Simulation summary

* europium manganese cobalt arsenide EuMnCoAs2 (No. 119): SevenNet-0 (machine-learned potential) unit-cell volume (10 atoms) 178.5 Å³